Formula, Symmetry, Case, Theory, Result
CO3Zr8, C2/m, -, DFT-r2SCAN, field gradient Vzz (C) 0.07 ×10²¹ V/m²; field gradient's asymmetry (C) 0.62
Ir3PdGa4, P4/mmm, -, DFT-r2SCAN, plasma frequency 4.96 eV; rms Fermi velocity 5.74 ×10⁵ m/s; resistivity times mean free path 12.8 ×10⁻¹⁶ Ω m²; lowest plasma frequency 4.45 eV; highest plasma frequency 5.19 eV; resistivity times mean free path along best axis 11.6 ×10⁻¹⁶ Ω m²
C12H16BrNO3, P-1, -, r²SCAN+rVV10 shifted to the HSE06 gap, refractive index at 589 nm (at 22° from c) 1.59; refractive index at 589 nm (at 33° from a) 1.68; refractive index at 589 nm (at 59° from a) 1.84
CCl2GdSc, P3m1, -, r²SCAN+rVV10, mean spins with what they induce (Gd) 7 μB
As2SrZn2(101) slab, I4/mmm, thickness t = 11.5 Å, DFT-HSE06, surface ionization energy 4.89 eV
Mo2TaTi, Pmmm, -, DFT (LDA), density of states within about 0.2 eV of the Fermi level 1.111 states/eV per atom; mean Fermi velocity 4.815 10⁵ m/s
Ti2CdI4, C2/m, -0.8% biaxial strain in the (001) plane, DFT-PBEsol, "energy relative to the unstrained cell 0.951 meV/atom; mean in-plane stress, positive in tension -0.363 GPa"
As2Gd2O2VZn, P-4m2, -, DFT-r2SCAN, field gradient Vzz (Gd) 14.4 ×10²¹ V/m²; field gradient's asymmetry (Gd) 0.04; quadrupole coupling size (Gd) 441 MHz; highest NQR line (Gd) 220 MHz; field gradient Vzz (V) -0.55 ×10²¹ V/m²; field gradient's asymmetry (V) 0.07
Be3CoNi2, Cmmm, -, DFT-r2SCAN, nearest neighbours (Co–Be) 2.20 Å; nearest neighbours (Ni–Be) 2.22 Å
orthorhombic Ru2Si3, -, "B-on-Si substitution (BSi), 8d site (0.18, 0.06, 0.59)", DFT-HSE06, transition level above valence band (0/-1) 0.00 eV; transition level below conduction band (0/-1) 1.09 eV
alpha-Ga4GeO8, -, negative charge carriers (e⁻), HSE06 + spin-orbit coupling, Seebeck coefficient at 900 K (doping 1e+18 per cm³) -479 μV/K; Seebeck coefficient at 900 K (doping 1e+19 per cm³) -284 μV/K; Seebeck coefficient at 900 K (doping 1e+20 per cm³) -115 μV/K
Cr15NiO24, R3, -, DFT-HSE06, calculated band gap 0.00 eV